Computed values

[DFT-LDA] H2NNa (space group P-421m), -1.5% equibiaxial strain in (001): minimum optical phonon frequency ω_min at the Γ point (imaginary modes negative) = 160.7 1/cm
[DFT (r2SCAN)] In3Ga3Al2As8 (space group R3m): minimum optical phonon frequency ω_min at the Γ point (imaginary modes negative) = 27.35 1/cm, mean κ_lat (T = 300 K) = 15.81 W m-1 K-1, κph(300 K) perpendicular to the c axis = 18.96 W m-1 K-1, κph ∥ c at room temperature = 9.516 W m-1 K-1, isotopically pure lattice thermal conductivity κ_pure at room temperature, averaged over x, y and z = 15.92 W m-1 K-1
[DFT-LDA] scandium(III) sulfide (Sc2S3) (space group Immm), cell parameters taken from Sc2Se3: minimum optical phonon frequency ω_min at the Γ point (imaginary modes negative) = 103.2 1/cm
[AM05] AuCuSr2 (space group Fm-3m): minimum optical phonon frequency ω_min at the Γ point (imaginary modes negative) = 54.66 1/cm
[SevenNet-l3i5 (machine-learned potential)] CrTi2 (space group Cmcm), (001) plane strained biaxially by -1.5%, remaining dimensions unchanged: minimum optical phonon frequency ω_min at the Γ point (imaginary modes negative) = 117.7 1/cm
[DFT (PBEsol)] GaOPS3 (space group P1), [001] axis strained uniaxially by -1.2%: minimum optical phonon frequency ω_min at the Γ point (imaginary modes negative) = 89.47 1/cm, mean high-frequency relative permittivity = 5.033, static refractive index n(0) averaged over directions = 2.243
[rVV10] TiSnPtSe6 (space group P3m1), +3.6% biaxial strain in the (0001) plane, other dimensions held: minimum optical phonon frequency ω_min at the Γ point (imaginary modes negative) = -50.83 1/cm
[SevenNet-l3i5 (machine-learned potential)] RhV (space group Cmmm): minimum optical phonon frequency ω_min at the Γ point (imaginary modes negative) = 80.26 1/cm